r2SCAN gives L11 CuNi a nearest-neighbour spacing d(Cu–Cu) of 2.48 Å and a nearest-neighbour spacing d(Ni–Ni) of 2.48 Å.